Computed values

r2SCAN gives Mg3Pt12In (P4/mmm) an energy above hull of 2 meV/atom, a cohesive energy of 5.31 eV/atom, a states at Fermi level of 0.86 per eV per atom, an unenhanced Sommerfeld coefficient of 32.5 mJ/(mol K²), a density of 17.03 g/cm³ and a formation energy with spin-orbit coupling of -0.544 eV/atom.
r2SCAN predicts that RhPdCuGe (F-43m) has an energy above hull of 67 meV/atom, a cohesive energy of 4.65 eV/atom, a states at Fermi level of 0.60 per eV per atom, an unenhanced Sommerfeld coefficient of 5.60 mJ/(mol K²) and a density of 10.67 g/cm³.
r2SCAN predicts that Ti2VMo2 (R-3m) has an energy above hull of 41 meV/atom, a cohesive energy of 5.13 eV/atom, a states at Fermi level of 1.10 per eV per atom, an unenhanced Sommerfeld coefficient of 12.95 mJ/(mol K²) and a density of 7.30 g/cm³.
r2SCAN gives Zr3Ag2Zn4 (P-3m1) an energy above hull of 100 meV/atom, a cohesive energy of 3.37 eV/atom, a states at Fermi level of 0.32 per eV per atom, an unenhanced Sommerfeld coefficient of 6.84 mJ/(mol K²) and a density of 7.91 g/cm³.